HISS predicts that Ba$_3$Cu$_2$O$_5$ in Immm, #71 has a conventional cell volume of 321.0 Å³ and a number of formula units Z of 2.
PBEsol predicts that NaBaSrO$_6$Cl in F$\bar{4}$3m, #216 has a unit cell volume of 492.0 Å³ and a number of formula units Z of 4.